compound  symmetry  case  method  result  observed
Fe2Cu3Ge  P63/mmc  -  MS2  E_f 0.1 eV per atom  -
P63/mmc InSe(0001) on I222 Ag2BaSnSe4(010)  -  -  r2SCAN+rVV10 with HSE06 band edges  E_v(InSe) - E_v(Ag₂BaSnSe₄) -0.736 eV; E_c(InSe) - E_c(Ag₂BaSnSe₄) -0.487 eV  -
C14 ScMn₂  No. 194  -  rVV10  E_f -0.2 eV per atom  -
In3GaAs4  Pmm2  -  r2SCAN+D4  volume per atom 27 Å³ per atom  -
Rb₂Sn₂Ge₂O₇  No. 164  -  r²SCAN  E_f -1.8 eV per atom  -
lead bismuth selenide PbBi₂Se₄  No. 166  -  r2SCAN+rVV10  hole effective mass in the ab plane 0.30 m0; m_h* along c 0.80 m0  -
F-type samarium disilicate  -  -  r²SCAN  m_e* 0.57 m0  -
fluorite calcium fluoride  -  under uniaxial strain of +2% in the [110] direction, other dimensions fixed  r²SCAN  lowest optical phonon frequency at Γ (imaginary shown as negative) 238.5 cm^-1; direction-averaged optical dielectric constant 2.179; n_∞ (orientational average) 1.476  unstrained CaF2 (Fm-3m): electronic permittivity 2.036 (extrapolated from visible refractive index, refractive index dispersion); unstrained CaF2 (fluorite, Fm-3m): refractive index 1.4339 (at 589 nm)
tantalum iron ruthenium boride Ta₂FeRu₅B₂  No. 127  -  r²SCAN  Ta 5d partial density of states at the Fermi level per eV per Ta atom 0.43; Fe 3d partial density of states at the Fermi level per eV per Fe atom 0.30; Ru 4d partial density of states at the Fermi level per eV per Ru atom 0.35; B 2p partial density of states at the Fermi level per eV per B atom 0.072  -
Pd-Cu-Au-Al compound PdCuAuAl  No. 216  -  r²SCAN  B_0 166 GPa  -
EuBN₂ (101̄1) surface  No. 167  terminated by half a plane of N over BN, Eu, EuBN₂, Eu, BN, 2 N and BN  r²SCAN  work function φ 4.3 eV  -
O3-lithium chromium oxide  -  -  HSE06  calculated band gap 5.0 eV  -
lanthanum indium telluride LaInTe₂  No. 38  for T = 300 K  r2SCAN+rVV10  κ_L ∥ a (within one 100 nm grain) 1.4 W m-1 K-1; grain-interior phonon thermal conductivity parallel to b at 100 nm grain size 1.6 W m-1 K-1; intragrain lattice thermal conductivity along c for a grain size of 100 nm 0.64 W m-1 K-1  -
TaRe₃S₅Te₃  No. 6  -  r2SCAN+D3(BJ)  DOS near E_F (about ±0.4 eV) 0.252 states/eV per atom  -
Ba-Sr-Cu compound BaSrCu₃  No. 156  -  r2SCAN+rVV10  volume per atom 28 Å³ per atom  -
MnAuCoGe  F-43m  on the lattice of MnRhCoGe  LDA  DOS near E_F (about ±0.2 eV) 0.789 states/eV per atom; mean Fermi speed 3.433 10⁵ m/s; spin polarization around the Fermi energy -31.78 %; maximum local spin moment 2.983 Bohr magnetons  -
Yb₂Be₂NiSi₂O₁₀  No. 14  -  r2SCAN+U  volume per atom 10 Å³ per atom  -
Ba-Pt-Au compound Ba₃Pt₂Au₄  No. 12  -  r²SCAN  reflectance (λ = 450 nm) 42 %; reflectance (λ = 550 nm) 37 %; reflectance (λ = 633 nm) 37 %; reflectance (λ = 650 nm) 37 %  -
σ-nickel pyrophosphate  -  -  r2SCAN+U  specific heat at constant volume at 298 K 0.614 kJ/(kg K)  -
Ti-Rh-Zn compound TiRhZn₆  No. 187  -  r²SCAN  electric field gradient (EFG) V_zz at titanium nuclei 3.53 ×10²¹ V/m²; EFG asymmetry (Ti) 0.00; abs(C_Q) for Ti 21.1 MHz; maximum titanium nuclear quadrupole resonance (NQR) frequency 4.52 MHz; electric field gradient (EFG) V_zz at rhodium nuclei -0.92 ×10²¹ V/m²; EFG asymmetry (Rh) 0.00  -
titanium nitride  -  Ni_Ti center, 1 in every 16 substituted  AM05  DOS near E_F (about ±0.4 eV) 0.458 states/eV per atom; spin polarization around the Fermi energy -11.92 %; M_tot per cell 1.416 Bohr magnetons; maximum local spin moment 0.984 Bohr magnetons  -
hafnium aluminum arsenide Hf₄AlAs  No. 97  -  r²SCAN  Bader volume averaged over Hf sites 18.6 Å3; Bader volume averaged over Al sites 18.0 Å3; Bader volume averaged over As sites 23.8 Å3  -
ZrTiNb3  Cmcm  -  r²SCAN  volume per atom 19 Å³ per atom  -
P63/mmc WS2(0001) on P4/nmm SmSF(001)  -  -  r2SCAN+rVV10  W_sep 0.289 J/m^2; minimum interfacial distance 3.44 angstrom; interface dipole -0.121 eV  -
BaVO(H2PO4)(PO4)·H2O  P21/c  -  r2SCAN+U  m_e*[010] 14 m0  -
Mg3ZnN  Pm-3m  (100) surface  r²SCAN  γ_surf 0.8 J/m^2  -
lithium hexahydridoplatinate(IV)  No. 225  (111) face, 3.8 Å thick film  PET-OMat-S (machine-learned potential)  γ_surf 0.1 J/m^2  -
TiV2  I4/mmm  (110) surface  r²SCAN  work function φ 4.6 eV  -
Ti-Pd compound Ti₃Pd₅  No. 123  uniaxially strained by -2.4% along [100]  PBEsol  DOS near E_F (about ±0.2 eV) 0.710 states/eV per atom; strain energy 1.239 meV/atom; uniaxial normal stress (compression negative) -0.610 GPa  -
AuPO2  Pm  -  rev-vdW-DF2  volume per atom 15 Å³ per atom  -
strontium bismuth sulfide Sr₄BiS₂  No. 63  -  r2SCAN+rVV10  ΔE to next VB (same spin) 0.00 eV  -
hafnium pyroarsenate  No. 19  -  r²SCAN  calculated band gap 4.8 eV  -